First-principles data

Task: estimate the r²SCAN result for ordered In0.2Ga0.2Al0.6N (space group R3m, #160).
Answer: cell volume (hexagonal axes) 347.7 Å³ and number of atoms in the cell 30

Task: estimate the GGA-PBEsol result for MoPtNi2 (space group I-4m2, #119).
Answer: cell volume 101.3 Å³ and number of formula units Z 2

Task: estimate the PET-OMAD-S (machine-learned potential) result for rock-salt BAs.
Answer: cell volume V (Z = 4) 95.59 Å³

Q: What does r²SCAN give for K2MgRh2O6 (space group R-3)?
A: The conventional cell volume (hexagonal axes, 33 atoms) is 445.2 Å³.

Q: What does GGA-PBEsol give for In3BiS2SeTe3 (space group Imm2)?
A: The volume of the unit cell (Z = 2) is 531.5 Å³.

Task: estimate the r²SCAN result for rock-salt PbSe (space group Fm-3m, #225).
Answer: cell volume (Z = 4) 235.7 Å³ and volume per atom 29.46 Å³

Task: estimate the PBE0+SOC result for ordered Mg0.4Zn0.6S0.8Se0.2 (space group I-4m2, #119).
Answer: volume of the conventional unit cell (20 atoms) 432.2 Å³ and volume per atom 21.61 Å³

Task: estimate the GGA-PBE result for bct Sn (space group I4/mmm).
Answer: conventional cell volume 55.45 Å³ and number of atoms in the cell 2

Q: What does r²SCAN give for UPt2Ge2 (space group P4/nmm, #129)?
A: The volume of the conventional unit cell is 187.8 Å³ and the number of atoms in the cell is 10.

Task: estimate the r²SCAN result for CaAuGa6 (space group P4/mmm, #123).
Answer: unit cell volume 156.1 Å³, number of formula units Z 1 and volume per atom 19.52 Å³

Task: estimate the r²SCAN+rVV10 result for BaSn4Te5 (space group Immm, #71).
Answer: unit cell volume 684.4 Å³ and number of atoms in the cell 20

Task: estimate the r²SCAN result for KMg4(PO4)3 (space group Pnnm, #58).
Answer: volume of the unit cell (Z = 4) 964.0 Å³

Task: estimate the r²SCAN+rVV10 result for GeBrF (space group P2_1, #4).
Answer: cell volume V (6 atoms) 143.8 Å³

Q: What does r²SCAN+rVV10 give for C10H14O4Pt (space group P-1, #2)?
A: The unit-cell volume is 260.9 Å³, the number of formula units Z is 1 and the volume per atom is 8.998 Å³.

Q: What does r²SCAN give for Lu7Pt16Cu8Be (space group P4/mmm, #123)?
A: The conventional cell volume is 500.8 Å³, the number of formula units Z is 1 and the volume per atom is 15.65 Å³.

Task: estimate the optB88-vdW result for Cd3Zn3SSe5 (space group P3m1, #156).
Answer: volume of the conventional unit cell (Z = 1) 314.4 Å³

Q: What does rev-vdW-DF2 give for Sn7ZnO8 (space group Cm, #8)?
A: The unit cell volume is 546.7 Å³, the number of atoms in the cell is 32 and the volume per atom is 17.08 Å³.

Task: estimate the r²SCAN result for SrAgCuSi2 (space group F222, #22).
Answer: unit-cell volume (20 atoms) 375.3 Å³

Task: estimate the optB88-vdW result for beta-MoSi2.
Answer: unit cell volume 123.3 Å³, number of atoms in the cell 9 and volume per atom 13.70 Å³

Task: estimate the r²SCAN result for Be2(BO3)(HF2) (space group R32, #155).
Answer: volume of the conventional unit cell (hexagonal axes) 328.1 Å³, number of atoms in the cell 27 and volume per atom 12.15 Å³

Q: What does GGA-PBEsol give for NaSeH (space group Pbcm, #57)?
A: The unit cell volume is 224.9 Å³, the number of formula units Z is 4 and the volume per atom is 18.75 Å³.

Q: What does r²SCAN+rVV10 give for BaMgSb (space group I4/mmm, #139)?
A: The cell volume V (Z = 4) is 389.8 Å³.

Task: estimate the r²SCAN result for Rb2OsO4 (space group C2/m, #12).
Answer: volume of the conventional unit cell 537.6 Å³, number of atoms in the cell 28 and volume per atom 19.20 Å³

Q: What does r²SCAN give for HfGe3O8 (space group P2/c, #13)?
A: The unit cell volume (Z = 2) is 249.6 Å³ and the volume per atom is 10.40 Å³.